First-principles data

orthorhombic BaAg2SiSe4 in #23
functional: r2SCAN
unit cell volume (Z = 2): 423.6 Å³

triclinic NO2 (nitrogen dioxide) in #2
functional: rev-vdW-DF2
unit cell volume (Z = 4): 154.7 Å³

tetragonal IrS2 (iridium disulfide) in #136
functional: rSCAN
unit cell volume (6 atoms): 105.7 Å³

monoclinic KPbPu2Cl8 in #10
functional: r2SCAN+U
unit cell volume (Z = 1): 392.3 Å³

K2InH5 in P4/mmm
functional: PBEsol
unit cell volume: 136.0 Å³
number of formula units Z: 1

orthorhombic Ti2NbN3 in #71
functional: PET-MAD-S 1.6 (machine-learned potential)
unit cell volume: 119.1 Å³
number of atoms in the cell: 12

monoclinic Pb3Hg3SeTe5 in #8
functional: r2SCAN
unit cell volume (24 atoms): 866.2 Å³

tetragonal CoFe3 in #123
functional: MACE-MPA-0 (machine-learned potential)
unit cell volume (Z = 1): 47.07 Å³

monoclinic Cu2ZnGeSe3Te in #8
functional: PBEsol
unit cell volume: 362.0 Å³
number of formula units Z: 2

hexagonal Nb2VCN2 in #187
functional: MACE-MPA-0 (machine-learned potential)
unit cell volume (Z = 1): 62.69 Å³
volume per atom: 10.45 Å³

rhombohedral Ta3NbS8 in #160
functional: rev-vdW-DF2
unit cell volume (hexagonal axes): 697.4 Å³
number of formula units Z: 3

skutterudite EuOs4Sb12
functional: BLYP
unit cell volume (34 atoms): 894.2 Å³
volume per atom: 26.30 Å³

tetragonal YLaCo2Si2 in #99
functional: PET-OMat-S (machine-learned potential)
unit cell volume (6 atoms): 114.6 Å³
volume per atom: 19.10 Å³

rhombohedral Li5H4F in #166
functional: OFR2
unit cell volume (hexagonal axes, 30 atoms): 234.6 Å³
volume per atom: 7.819 Å³

tetragonal K2Ba2SbBi in #99
functional: r2SCAN
unit cell volume (Z = 1): 303.3 Å³
volume per atom: 50.56 Å³

triclinic PS4 in #1
functional: r2SCAN+D4
unit cell volume (10 atoms): 251.6 Å³